Computed values

rhombohedral Mo$_{4}$Te$_{3}$ (R$\bar{3}$m, #166) | DFT-LDA | cell volume V (hexagonal axes, Z = 3): 404.6 Å³
GeC3O8 (C2) | GGA-PBEsol | unit cell volume: 213.1 Å³ | number of atoms in the cell: 24 | volume per atom: 8.879 Å³
MgCdHg4Te6 (P3m1) | HSE | volume of the unit cell (12 atoms): 421.0 Å³
tetragonal Au$_{2}$HgGeTe$_{4}$ (I$\bar{4}$2m, #121) | SevenNet-0 (machine-learned potential) | unit cell volume (Z = 2): 526.5 Å³
orthorhombic La$_{3}$RhBi (Pnma, #62) | r2SCAN+rVV10 | cell volume: 620.6 Å³ | number of atoms in the cell: 20
monoclinic HfTaSe$_{3}$Te (Pm, #6) | rVV10 | unit cell volume: 304.6 Å³ | number of formula units Z: 2
hexagonal VCo$_{3}$ (P6$_{3}$/mmc, #194) | GGA-PBE | unit cell volume: 259.9 Å³ | number of formula units Z: 6 | volume per atom: 10.83 Å³
UFe2P2 (P4/nmm) | r²SCAN (remark: doubtful: the cell isn't fully relaxed) | unit cell volume (Z = 2): 141.4 Å³
trigonal In$_{3}$AlGa$_{2}$N$_{6}$ (P31m, #157) | PBE+D4 | cell volume (Z = 1): 161.4 Å³
Cs2LiYBr6 (Fm-3m) | r2SCAN+rVV10 | unit-cell volume: 1317 Å³ | number of atoms in the cell: 40 | volume per atom: 32.93 Å³
orthorhombic Pb$_{3}$CGe$_{2}$ (F222, #22) | PET-OMAD-S (machine-learned potential) | volume of the unit cell: 642.8 Å³ | number of atoms in the cell: 24
rhombohedral Th$_{13}$N$_{14}$ (R$\bar{3}$m, #166) | r²SCAN | cell volume V (hexagonal axes): 1400 Å³ | number of atoms in the cell: 81